{"compound": "NbNiAuAl", "space_group": "P4mm", "method": "r2SCAN", "4d-projected local density of states at the Fermi level per eV per niobium atom": 1.35, "3d-projected local density of states at the Fermi level per eV per nickel atom": 0.84, "5d-projected local density of states at the Fermi level per eV per gold atom": 0.14, "3p-projected local density of states at the Fermi level per eV per aluminum atom": 0.31}
{"compound": "Cu4AuZn intermetallic", "space_group": "P6/mmm", "method": "r2SCAN", "3d-projected local density of states at the Fermi level per eV per copper atom": 0.096, "5d-projected local density of states at the Fermi level per eV per gold atom": 0.078, "3d-projected local density of states at the Fermi level per eV per zinc atom": 0.007}
{"compound": "copper monotelluride", "space_group": "C2/m", "method": "r2SCAN", "3d-projected local density of states at the Fermi level per eV per copper atom": 0.27, "5s-projected local density of states at the Fermi level per eV per tellurium atom": 0.014, "5p-projected local density of states at the Fermi level per eV per tellurium atom": 0.71}
{"compound": "SrCuAg intermetallic", "space_group": "I-4m2", "method": "r2SCAN", "4d-projected local density of states at the Fermi level per eV per strontium atom": 0.52, "3d-projected local density of states at the Fermi level per eV per copper atom": 0.064, "4d-projected local density of states at the Fermi level per eV per silver atom": 0.030}
{"compound": "Sr2CuAu3Ge4 (strontium copper gold germanide)", "space_group": "P-4m2", "method": "r2SCAN", "4d-projected local density of states at the Fermi level per eV per strontium atom": 0.30, "3d-projected local density of states at the Fermi level per eV per copper atom": 0.16, "5d-projected local density of states at the Fermi level per eV per gold atom": 0.11, "4s-projected local density of states at the Fermi level per eV per germanium atom": 0.057, "4p-projected local density of states at the Fermi level per eV per germanium atom": 0.46}
{"compound": "CoV2Te6 (cobalt vanadium telluride)", "space_group": "C2/m", "method": "r2SCAN+rVV10", "3d-projected local density of states at the Fermi level per eV per cobalt atom": 0.44, "3d-projected local density of states at the Fermi level per eV per vanadium atom": 0.95, "5s-projected local density of states at the Fermi level per eV per tellurium atom": 0.008, "5p-projected local density of states at the Fermi level per eV per tellurium atom": 0.32}
{"compound": "SrMg", "space_group": "Pm-3m", "method": "r2SCAN", "4d-projected local density of states at the Fermi level per eV per strontium atom": 1.04}
{"compound": "Sc5Pd6Cu intermetallic", "space_group": "Immm", "method": "r2SCAN", "3d-projected local density of states at the Fermi level per eV per scandium atom": 0.74, "4d-projected local density of states at the Fermi level per eV per palladium atom": 0.18, "3d-projected local density of states at the Fermi level per eV per copper atom": 0.12}
{"compound": "TaMnFeAl intermetallic", "space_group": "F-43m", "method": "r2SCAN", "5d-projected local density of states at the Fermi level per eV per tantalum atom": 0.41, "3d-projected local density of states at the Fermi level per eV per manganese atom": 0.36, "3d-projected local density of states at the Fermi level per eV per iron atom": 0.44, "3p-projected local density of states at the Fermi level per eV per aluminum atom": 0.15}
{"compound": "La4AlSn3 intermetallic", "space_group": "Pmm2", "method": "r2SCAN", "5d-projected local density of states at the Fermi level per eV per lanthanum atom": 0.72, "4f-projected local density of states at the Fermi level per eV per lanthanum atom": 0.054, "3p-projected local density of states at the Fermi level per eV per aluminum atom": 0.21, "5s-projected local density of states at the Fermi level per eV per tin atom": 0.009, "5p-projected local density of states at the Fermi level per eV per tin atom": 0.20}
{"compound": "Pd2CuIn intermetallic", "space_group": "P4/mmm", "method": "r2SCAN", "4d-projected local density of states at the Fermi level per eV per palladium atom": 0.12, "3d-projected local density of states at the Fermi level per eV per copper atom": 0.076, "5s-projected local density of states at the Fermi level per eV per indium atom": 0.089, "5p-projected local density of states at the Fermi level per eV per indium atom": 0.27}
{"compound": "ZrIr5Al4 intermetallic", "space_group": "P4/mmm", "method": "r2SCAN", "4d-projected local density of states at the Fermi level per eV per zirconium atom": 0.74, "5d-projected local density of states at the Fermi level per eV per iridium atom": 0.17, "3p-projected local density of states at the Fermi level per eV per aluminum atom": 0.063}